We ran HSE06 on Tl3TaSe4 (I-43m) and found that its calculated minimum direct band gap is 2.68 eV.
When beta-ThNa₂F₆ is calculated with r2SCAN, the mass density is 5.54 g/cm^3, the formation energy ΔE_cp relative to the most competing phases is -34 meV atom⁻¹ and the atomization energy per atom is 5.32 eV atom⁻¹.
When NbSm₆Na₉O₁₆ (P2) is calculated with HSE06, the atomic volume is 14.0 Å3/atom.
We ran HSE06 on ScRbO₂ (P6₃/mmc) and found that its calculated minimum direct band gap is 5.55 eV, its mass density is 4.61 g/cm^3 and its formation energy ΔE_cp relative to the most competing phases is 15 meV atom⁻¹.
When a CdSiCS(112̄0) slab (P3m1) (10.0 Å thick layer) is calculated with PBEsol, the specific surface energy is 0.42 J/m2.
When Li₂NaSb (Fm3̄m) (under 2.5 GPa pressure) is calculated with PBEsol, the lattice parameter along the a axis is 6.620 Å, the mass density is 3.631 g/cm^3, the average nearest-neighbour interatomic distance is 2.867 Å, the min. Sb–1NN distance is 2.867 Å, the longest Sb–neighbour distance in the first coordination sphere is 2.867 Å and the relative volume change is -6.773 %.
We ran r2SCAN on LaB2N3 (Cmc21) and found that its mass density is 4.95 g/cm^3 and its atomization energy per atom is 6.59 eV atom⁻¹.
When beta-PbLi (Pm3̄m) is calculated with PBE, the bulk modulus B_0 is 32 GPa.
When TmSmBC₂ (I4mm) is calculated with r2SCAN, the formation enthalpy is -0.55 eV atom⁻¹.
When SiAsCl (Pmn2₁) is calculated with rev-vdW-DF2, the mass density is 3.08 g/cm^3 and the formation energy ΔE_cp relative to the most competing phases is 40 meV atom⁻¹.
We ran PBEsol on Ag₂PdLu (P4/mmm) and found that its mass density is 11.44 g/cm^3 and its D(E_F) is 0.61 per eV per atom.
When Os₅MoSi₄ (P4mm) is calculated with r2SCAN, the magnetization M is 0.00 μB/atom.
When RbPaCl6 (F-43m) (window: 120 400) is calculated with r2SCAN, the frequency of the highest optical mode at q = 0 neglecting LO–TO splitting is 340 1/cm.
When SnAgK₃S₄ (P2₁) is calculated with r2SCAN, the magnetization M is 0.00 μB/atom.
We ran a learned potential, at 300 K with vibrations, on a structure that the potential relaxed and DFT didn't on NiLi₂O₃ (C2/m) and found that its V(300 K) from an ML potential including phonons is 8.01 Å3/atom.
When CdHgZnTe3 (Imm2) is calculated with GLLB-SC, the hole effective mass (harmonic mean over directions) is 0.109 m_0.